Simulation summary

At the PBEsol level, ZrCuIn in P63mc shows a lowest Γ-point phonon frequency excluding acoustic modes (imaginary reported as negative) of 106.0 cm^-1.

According to PBEsol, trigonal cesium hexafluorotitanate in P-3m1, no. 164 has a lowest Γ-point phonon frequency excluding acoustic modes (imaginary reported as negative) of 53.69 cm^-1.

At the r2SCAN level, NiAs-type BaO in P63/mmc (+2.4% uniaxial strain along [1-100], other dimensions held) shows a lowest Γ-point phonon frequency excluding acoustic modes (imaginary reported as negative) of 75.39 cm^-1, an average high-frequency dielectric constant of 4.147 and an isotropically averaged refractive index n(λ → ∞) of 2.036. Measurements on unstrained BaO (Fm-3m) find an electronic permittivity of 3.9 (from n squared) and a refractive index of 1.98 (at 589 nm, made by fusion).

According to CHGNet 0.3.0 (machine-learned potential), kotulskite (PdTe) in P63/mmc has a lowest Γ-point phonon frequency excluding acoustic modes (imaginary reported as negative) of -56.55 cm^-1.

At the rVV10 level, orthorhombic CBrN in Pmmn, no. 59 (8 GPa) shows a lowest Γ-point phonon frequency excluding acoustic modes (imaginary reported as negative) of 94.11 cm^-1.

According to PBEsol, trigonal ordered Zn0.25Cd0.75Te in P3m1, no. 156 has a lowest Γ-point phonon frequency excluding acoustic modes (imaginary reported as negative) of 24.14 cm^-1.

According to PET-MAD-S 1.6 (machine-learned potential), orthorhombic W3NbC4 in Amm2, no. 38 has a lowest Γ-point phonon frequency excluding acoustic modes (imaginary reported as negative) of 168.4 cm^-1.

According to r2SCAN, hexagonal KTaSe2 in P-6m2, no. 187 has a lowest Γ-point phonon frequency excluding acoustic modes (imaginary reported as negative) of 103.9 cm^-1, a lattice thermal conductivity at 300 K, averaged over x, y and z of 6.601 W/m·K, an in-plane (⊥ c) lattice thermal conductivity at 300 K of 7.953 W/m·K, a c-axis lattice thermal conductivity at 300 K of 3.897 W/m·K and a directionally averaged lattice thermal conductivity at 300 K without isotope scattering of 6.726 W/m·K.

According to PET-OMat-S (machine-learned potential), c-zirconium(IV) nitride in I-43d, no. 220 has a lowest Γ-point phonon frequency excluding acoustic modes (imaginary reported as negative) of 120.3 cm^-1.

According to r2SCAN, trigonal yttrium oxyselenide in P-3m1, no. 164 (-2% uniaxial strain parallel to [11-20]) has a lowest Γ-point phonon frequency excluding acoustic modes (imaginary reported as negative) of 138.7 cm^-1, a lattice thermal conductivity at 300 K, averaged over x, y and z of 15.93 W/m·K, an in-plane (⊥ c) lattice thermal conductivity at 300 K of 16.91 W/m·K, a c-axis lattice thermal conductivity at 300 K of 13.99 W/m·K and a directionally averaged lattice thermal conductivity at 300 K without isotope scattering of 16.66 W/m·K.

At the PBEsol level, In4GaP2Sb3 in R3m (-2% biaxial strain in the (0001) plane) shows a lowest Γ-point phonon frequency excluding acoustic modes (imaginary reported as negative) of 25.28 cm^-1.

According to PBEsol, HfTiCu in I4mm (+1.5% uniaxial strain along [100]) has a lowest Γ-point phonon frequency excluding acoustic modes (imaginary reported as negative) of 138.4 cm^-1.

At the PBEsol level, triclinic CsSiS3 in P-1, no. 2 (at the lattice parameters of CsSiSe3) shows a lowest Γ-point phonon frequency excluding acoustic modes (imaginary reported as negative) of 18.23 cm^-1.

According to optB88-vdW, L12 Pt3In in Pm-3m (+2.25% uniaxial strain along [111]) has a lowest Γ-point phonon frequency excluding acoustic modes (imaginary reported as negative) of 85.81 cm^-1.

According to PBEsol, tetragonal SrAgSCl in P4/nmm, no. 129 has a lowest Γ-point phonon frequency excluding acoustic modes (imaginary reported as negative) of 45.34 cm^-1.

According to HSE06, cubic NbPt3 in Pm-3m, no. 221 (at the lattice parameters of NbCo3) has a lowest Γ-point phonon frequency excluding acoustic modes (imaginary reported as negative) of 208.7 cm^-1.

According to MACE-MPA-0 (machine-learned potential), rhombohedral PbMnF6 in R-3, no. 148 has a lowest Γ-point phonon frequency excluding acoustic modes (imaginary reported as negative) of 75.87 cm^-1.

According to PET-OMAD-S (machine-learned potential), rhombohedral Pt2Cu3Al2 in R3m, no. 160 has a lowest Γ-point phonon frequency excluding acoustic modes (imaginary reported as negative) of 41.35 cm^-1.

At the PBEsol level, tetragonal Zr4GaSi in I422, no. 97 shows a lowest Γ-point phonon frequency excluding acoustic modes (imaginary reported as negative) of 113.0 cm^-1, a phonon-limited basal-plane resistivity at 300 K of 33.34 micro-ohm cm, a ρph(300 K) along c of 18.06 micro-ohm cm, an electron-phonon interaction constant lambda of 0.354 and an electron MFP at 300 K of 5.017 nm.

According to PET-OMat-S (machine-learned potential), rhombohedral Ca2Rh3Cd in R-3m, no. 166 (at the lattice parameters of Ca2Rh3Zn) has a lowest Γ-point phonon frequency excluding acoustic modes (imaginary reported as negative) of 71.55 cm^-1.

According to WC, tetragonal CuTlTe2 in P-4m2, no. 115 has a lowest Γ-point phonon frequency excluding acoustic modes (imaginary reported as negative) of 36.17 cm^-1.

According to PBEsol, orthorhombic BaSr3SbBr5 in Imm2, no. 44 (ε_biax = -0.8% in the (010) plane) has a lowest Γ-point phonon frequency excluding acoustic modes (imaginary reported as negative) of 34.90 cm^-1.

At the PET-OMAD-S (machine-learned potential) level, trigonal Al3N2Sb in P3m1, no. 156 shows a lowest Γ-point phonon frequency excluding acoustic modes (imaginary reported as negative) of 32.14 cm^-1.

According to r2SCAN, trigonal In4Bi in P-3m1, no. 164 (+1.6% uniaxial strain parallel to [1-100]) has a lowest Γ-point phonon frequency excluding acoustic modes (imaginary reported as negative) of 16.31 cm^-1.